Computed values

According to r²SCAN+rVV10, C8H5NOS2 in Pna21 has a unit cell volume of 772.5 Å³ and a number of formula units Z of 4.

According to DFT-LDA, Hf2TaWC4 in C2/m has a volume of the unit cell (Z = 2) of 177.2 Å³.

At the DFT-LDA level, HfPtSi in Pnma shows a unit cell volume (12 atoms) of 185.6 Å³.

At the PW91 level, PbSiC2 in P3m1 shows a unit cell volume of 58.62 Å³ and a number of atoms in the cell of 4.